r²SCAN predicts that RhPt2Cu [I4/mmm] has a density of states at the Fermi energy of 1.01 per eV per atom. r²SCAN gives Ti4Ru5Ge [P4/mmm] a ΔE_f of -0.74 eV per atom. r²SCAN gives the (111) surface of NaLa(CO3)2 [Pmc21] a surface energy per unit area of 0.75 J/m^2. r²SCAN+D4 predicts that SmCrO3 [Pnma] (remark: 4f levels left out) has a calculated smallest direct gap of 2.55 eV. r²SCAN with HSE06 band edges gives a F-for-S substitution in CuAlTeS [Cc] (in the growth environment that most promotes this defect) a defect formation energy at the valence band maximum (q = +1) of 1.04 eV, a defect formation energy at the valence band maximum (q = 0) of 2.67 eV and a defect formation energy at the valence band maximum (q = -1) of 3.84 eV. EAM (force field) predicts that Pt5Ag [Cmmm] has a lowest optical phonon frequency at Γ (imaginary shown as negative) of 88.99 cm^-1. HSE predicts that C16H20MnN6O8 [P-1] has a calculated smallest direct gap of 2.84 eV. Boltzmann equation in r²SCAN, with Mg's mass set to 79 gives zincblende MgSe (temperature: 300, mass of: Mg, mass: 79.0) a wave-like tunneling fraction of the lattice thermal conductivity at 300 K from the Boltzmann transport equation in r2SCAN with the mass of one element altered of 0.84 %, a four-phonon contribution to the total scattering rate of heat-carrying phonons at 300 K with one element's mass modified (BTE, r2SCAN) of 13.5 %, a phonon MFP at 50% κ_L accumulation at 300 K from the r2SCAN BTE with the atomic mass of one element modified of 60.8 nm, a κ_L along a at 300 K (BTE, r2SCAN, one element's mass modified) of 16.58 W/(m·K), a b-direction κ_ph at 300 K from the Peierls–Boltzmann equation at the r²SCAN level, with one element assigned a different atomic mass of 16.58 W/(m·K) and a c-axis lattice thermal conductivity at 300 K from the Boltzmann transport equation in r2SCAN with the atomic mass of one element altered of 16.58 W/(m·K). r²SCAN gives Cr3Al4Ga4 [Cm] a Ga-site bond length averaged over the 12 nearest neighbours of 2.698 Å. GGA-PBEsol predicts that Zr2VIn3 [R-3m] (in the unit cell of Zr2VAl3) has a lowest optical phonon frequency at Γ (imaginary shown as negative) of 43.74 cm^-1. r²SCAN predicts that Tl2U2O7 [C2/m] has a V/N of 18.2 Å^3/atom. r²SCAN with HSE06 band edges gives a Eu-for-Li substitution in Li4GeO4 [Cmcm] (Wyckoff site 8g, x = 0.15, y = 0.27, z = 0.25, growth conditions minimizing the defect's E_form) a formation energy (E_F = E_g/2) of 1.87 eV.